compound	symmetry	system	method	remark	effective mass of electrons [m0]
C7H6Cl4N2O2	Cc	-	HSE06+D3	-	3.72
TlFeScCl6	C2	-	r2SCAN+U+rVV10	-	9.50
ordered Cs₂S₀.₅Te₀.₅	R3̄m	-	DFT-HSE06	-	0.34
ordered AuAlSe₁.₅Te₀.₅	C2	-	r2SCAN+D3(BJ)-ATM	-	0.18
Tl3NpBr7	Cm	-	r2SCAN+rVV10	-	18.00
Mg₃Hf₃Ir₃InGa₂	Imm2	-	DFT-PBEsol	doubtful	1.21
ordered BeS₀.₂Se₀.₈	R3m	-	DFT-PBEsol	-	0.35
ScOF	Pbca	-	DFT-r2SCAN	-	4.70
ordered Hf₀.₅Ti₀.₅MoO₅	P1̄	under uniaxial strain of +2.4% in the [001] direction	DFT-PBEsol	-	1.01
ZnC₂O₄N₄H₆	Pc	-	r2SCAN+rVV10	-	1.50
SrSn2Cl6·5H2O	C2/c	-	r2SCAN+rVV10	-	3.00
RbBeScTe₃	Cmcm	-	r2SCAN+rVV10	-	0.67
ordered Cs₁.₅Rb₀.₅TlF₃	C2/m	-	DFT-r2SCAN	-	0.65
ordered Si₀.₅Sn₀.₅	P3m1	-	GLLB-SC	-	0.14
ScNaSSe	R3m	-	DFT-PBEsol	-	0.90
C16H22Br6F2N2Si	P-1	-	r2SCAN+D3(BJ)	-	2.29